lithium aluminum telluride (space group I-42d) was studied in r2SCAN+rVV10 and r2SCAN, where its effective longitudinal optical phonon frequency equals 40 meV.
Within r2SCAN shifted to the HSE06 gap, FrAgH2 (space group Fd-3m) is found to have a photon energy at which the direct absorption coefficient reaches 10 μm⁻¹ of 3.89 eV, a direct contribution to the absorption coefficient at 589 nm of 0.00 per μm and a photovoltaic efficiency limit of a 0.5 μm film from direct optical transitions of 1.5 %.
Within r2SCAN+U, Lu2FeTiO6 (space group P-1) is found to have a formation energy per atom of -3.19 eV per atom.
Antimony on the tin site in K2Au2SnS4 (space group P-1) (in the growth regime where the defect forms most readily) was studied in r2SCAN+rVV10 with HSE06 band edges, where its formation energy (E_F = E_g/2) equals 0.74 eV.
Within DFT-r2SCAN, CaCuScSe3 (space group P21/m) is found to have a Frohlich constant for electrons of 1.26, a polaronic binding energy of a conduction electron of 39 meV, a conduction-band polaron mass of 0.71 mₑ, a hole polaron coupling constant (Froehlich alpha) of 1.70, a hole polaron stabilization energy of 53 meV and a hole-polaron mass m_pol of 1.3 mₑ.
Within DFT-r2SCAN, Hf2Ir (space group I4/mcm) is found to have a (V_xx − V_yy)/V_zz at the Hf site of 0.80 and a highest zero-field quadrupole resonance frequency of the Hf nuclei of 371 MHz.
Ba2ZrTiO6 (space group Cmcm) (periodic 2/2 multilayer) was studied in DFT-HSE06, where its density ρ equals 6.212 g/cm^3, its average nearest-neighbor distance equals 2.172 Å, its lattice parameter a equals 8.157 Å, its b equals 11.57 Å, its length of lattice vector c equals 5.774 Å and its mean bond length at the Ti site for 6-fold coordination equals 1.990 Å.
Ho3(SeO3)4F (space group P63mc) was studied in DFT-r2SCAN, where its average Bader volume per Ho atom equals 12.4 Å³, its average Bader volume per Se atom equals 18.2 Å³, its average Bader volume per O atom equals 14.2 Å³ and its average Bader volume per F atom equals 12.1 Å³.